First-principles data

compound	space group	method	result
NaInBiH	#186	HSE06	cell volume 210.0 Å³; number of formula units Z 2; volume per atom 26.25 Å³
W6AgSe8	#148	GFN1-xTB (tight binding)	cell volume (hexagonal axes) 899.9 Å³; number of atoms in the cell 45; volume per atom 20.00 Å³
wurtzite GaN	P63mc	rev-vdW-DF2	unit cell volume (Z = 2) 46.28 Å³; volume per atom 11.57 Å³
simple cubic Sn	-	r2SCAN	conventional cell volume 28.58 Å³; number of atoms in the cell 1
LuCr4Cu3O12	#204	SevenNet-0 (machine-learned potential)	cell volume 400.4 Å³; number of formula units Z 2
MgGe5O6	Pmm2	rVV10	unit-cell volume 186.7 Å³; number of formula units Z 1
KCr3O8	#12	r2SCAN	cell volume V 354.7 Å³; number of atoms in the cell 24
La9Rh2Sn3	#164	PET-OMat-S (machine-learned potential)	volume of the conventional unit cell (14 atoms) 458.7 Å³; volume per atom 32.77 Å³
Y5Ge2O12	#12	r2SCAN	volume of the conventional unit cell (Z = 2) 482.6 Å³; volume per atom 12.70 Å³
SnGePb6	#111	PBE	volume of the unit cell 322.7 Å³; number of formula units Z 1
ThNI	P4/nmm	r²SCAN+rVV10	unit cell volume 156.4 Å³; number of atoms in the cell 6
LiCu3TiTe4	P-43m	HSE06	unit cell volume (Z = 1) 229.5 Å³